When C₂H₃BF₄LiN (P2₁/c) is calculated with r2SCAN+rVV10, the Li RMS displacement per axis at 298 K is 0.180 Å, the B RMS displacement per axis at 298 K is 0.171 Å, the C RMS displacement per axis at 298 K is 0.186 Å, the N RMS displacement per axis at 298 K is 0.205 Å, the H RMS displacement per axis at 298 K is 0.315 Å and the F RMS displacement per axis at 298 K is 0.216 Å. We ran r2SCAN meta-GGA on monoclinic NiP2 (C2/c) and found that its Ni RMS displacement per axis at 298 K is 0.073 Å and its P RMS displacement per axis at 298 K is 0.069 Å. When Sr₃P₄ (Fdd2) is calculated with r2SCAN+rVV10, the Sr RMS displacement per axis at 298 K is 0.098 Å and the P RMS displacement per axis at 298 K is 0.095 Å. We ran r2SCAN meta-GGA on LuBi₂O₄I (P4/mmm) and found that its Lu RMS displacement per axis at 298 K is 0.079 Å, its Bi RMS displacement per axis at 298 K is 0.075 Å, its O RMS displacement per axis at 298 K is 0.086 Å and its I RMS displacement per axis at 298 K is 0.114 Å. When Cu₃VTe₂Se₂ (Cmm2) is calculated with r2SCAN meta-GGA, the Cu RMS displacement per axis at 298 K is 0.118 Å, the V RMS displacement per axis at 298 K is 0.087 Å, the Te RMS displacement per axis at 298 K is 0.103 Å and the Se RMS displacement per axis at 298 K is 0.102 Å. When ScCoAl5 (P4/mmm) is calculated with r2SCAN meta-GGA, the Sc RMS displacement per axis at 298 K is 0.065 Å, the Co RMS displacement per axis at 298 K is 0.063 Å and the Al RMS displacement per axis at 298 K is 0.077 Å. When CsAlF4 (P-62m) is calculated with r2SCAN meta-GGA, the Cs RMS displacement per axis at 298 K is 0.140 Å, the Al RMS displacement per axis at 298 K is 0.082 Å and the F RMS displacement per axis at 298 K is 0.118 Å. When Y4N2Se2S (C2/m) is calculated with r2SCAN meta-GGA, the Y RMS displacement per axis at 298 K is 0.075 Å, the N RMS displacement per axis at 298 K is 0.080 Å, the Se RMS displacement per axis at 298 K is 0.093 Å and the S RMS displacement per axis at 298 K is 0.079 Å. We ran r2SCAN meta-GGA on Na₂C₂O₄ (P2₁/c) and found that its Na RMS displacement per axis at 298 K is 0.126 Å, its C RMS displacement per axis at 298 K is 0.102 Å and its O RMS displacement per axis at 298 K is 0.127 Å. We ran r2SCAN+U on CrTiWO₆ (P4₂nm) and found that its Cr RMS displacement per axis at 298 K is 0.054 Å, its Ti RMS displacement per axis at 298 K is 0.068 Å, its W RMS displacement per axis at 298 K is 0.054 Å and its O RMS displacement per axis at 298 K is 0.069 Å. We ran r2SCAN meta-GGA on Al2Si2O7 (C2/c) and found that its Al RMS displacement per axis at 298 K is 0.061 Å, its Si RMS displacement per axis at 298 K is 0.058 Å and its O RMS displacement per axis at 298 K is 0.077 Å. When Ga₃O₃(AsO₄) (R3m) is calculated with r2SCAN meta-GGA, the Ga RMS displacement per axis at 298 K is 0.069 Å, the As RMS displacement per axis at 298 K is 0.069 Å and the O RMS displacement per axis at 298 K is 0.098 Å.